AlFeMn in I4mm
functional: DFT-r2SCAN
gain of a spin spiral over the lowest collinear order: 4.0 meV per magnetic atom
twist of the spin spiral: 176 ° per nm
period of the spin spiral: 20 Å
angle from collinear of the spiral's nearest spins that turn: 37 °